DFT results

| crystal | space group | theory | conventional cell volume (12 atoms) [Å³] |
|---|---|---|---|
| MgZr4In | Cmmm, #65 | DFT (r2SCAN) | 271.8 |